DFT results

monoclinic Zr$_{2}$CrBa$_{3}$O$_{9}$ in C2/m, #12
functional: r2SCAN+U
[10$\bar{1}$] hole mass: 4.0 m_0
hole effective mass along the b axis: 4.7 m_0
hole mass along an axis tilted 19° from [101]: 12 m_0

tetragonal Ni$_{4}$ZrP$_{2}$ in P4$_{2}$/mnm, #136, Nb-for-Zr substitution ($\mathrm{Nb_{Zr}}$), site fraction 1/4
functional: MGGAC
remark: doubtful: the average over energy may be far from the value at the Fermi level itself, and can even change the other way
mean density of states in a window of roughly ±0.4 eV centred on E$_{F}$: 0.693 states/eV per atom

orthorhombic K$_{2}$CsBO$_{3}$ in Pmmn, #59
functional: r2SCAN
per-atom electron population of the occupied O(2p) states: 5.1
VBM-referenced center of mass of the occupied O 2p partial DOS: -2.11 eV

MgPdAl2 in Cmcm
functional: r2SCAN
absorption cross section per unit volume of a small sphere in water from 400 to 700 nm: 18 μm²/μm³
absorption cross section per unit volume of a small sphere in water from 700 to 1350 nm: 3.7 μm²/μm³